Calculated properties

r²SCAN+U run on Br3F5Pu3 (No. 189) finished: volume of the unit cell (Z = 1) = 273.1 Å³, volume per atom = 24.83 Å³
r²SCAN+U run on cubic IrNiO6Sr2 finished: unit cell volume = 487.6 Å³, number of atoms in the cell = 40
PET-OMat-S (machine-learned potential) run on Ga3Hf2 (No. 63) finished: conventional cell volume (20 atoms) = 360.5 Å³
MACE-MPA-0 (machine-learned potential) run on Ca2PSb2 (No. 71) finished: unit-cell volume = 262.6 Å³, number of atoms in the cell = 10
MACE-MPA-0 (machine-learned potential) run on FeMnNi (No. 156) finished: cell volume = 33.39 Å³, number of formula units Z = 1
PET-OMATPES (a learned potential that was trained on r²SCAN), at its own relaxed structure and not DFT's run on bowieite (rhodium(III) sulfide) finished: unit cell volume = 314.8 Å³, number of atoms in the cell = 20
HSE06 hybrid DFT run on Hf2FeSi (I-4m2) (remark: doubtful: the cells may be in different spin or electronic states, so their differences needn't come from the stated change) finished: cell volume V (Z = 4) = 265.4 Å³
DFT-LDA run on Rh2ScSi2 (No. 139) finished: unit cell volume = 149.4 Å³, number of formula units Z = 2
r²SCAN+U run on MnO2Zn (No. 156) finished: conventional cell volume = 50.24 Å³, number of formula units Z = 1
r2SCAN meta-GGA run on SnU (No. 166) finished: volume of the conventional unit cell (hexagonal axes) = 142.7 Å³, number of atoms in the cell = 6
HSEsol run on Zn2Ga2N2SO (Pm) finished: unit cell volume (Z = 1) = 104.9 Å³
r2SCAN meta-GGA run on EuGaHSi (No. 156) finished: unit cell volume = 69.40 Å³, number of formula units Z = 1, volume per atom = 17.35 Å³
r2SCAN meta-GGA run on BGa5N5P (No. 8) finished: cell volume V (Z = 2) = 280.5 Å³, volume per atom = 11.69 Å³
PBE+D3(BJ) run on ordered NbSe0.25Te1.75 (No. 6) finished: unit cell volume = 298.2 Å³, number of atoms in the cell = 12
DFT (PBEsol) run on Al2IrTa (No. 119) finished: conventional cell volume (8 atoms) = 120.9 Å³
r2SCAN meta-GGA run on dolomite (C2CaMgO6) finished: volume of the unit cell (hexagonal axes, 30 atoms) = 319.5 Å³
DFT (PBEsol) run on HfS4Zr (No. 7) finished: cell volume = 231.3 Å³, number of formula units Z = 2, volume per atom = 19.27 Å³
rev-vdW-DF2 run on niobium triselenide (No. 11) finished: conventional cell volume = 170.9 Å³, number of formula units Z = 2
r²SCANh run on Cr2KLaO8 (No. 14) finished: cell volume (48 atoms) = 715.7 Å³
r2SCAN meta-GGA run on Co8MoNbRu4W2 (No. 107) finished: volume of the conventional unit cell = 396.2 Å³, number of atoms in the cell = 32
r²SCAN+U+rVV10 run on Mo2O12Y5 (No. 5) finished: volume of the conventional unit cell (Z = 2) = 498.6 Å³, volume per atom = 13.12 Å³
PET-OMat-S (machine-learned potential) run on CMo2NTi2 (No. 44) finished: unit cell volume = 151.9 Å³, number of atoms in the cell = 12
DFT (PBEsol) run on As2BaCdSr (No. 36) finished: unit cell volume = 588.4 Å³, number of atoms in the cell = 20
r²SCAN+rVV10 run on AgNb2Te4 (No. 12) finished: cell volume V (14 atoms) = 351.3 Å³, volume per atom = 25.09 Å³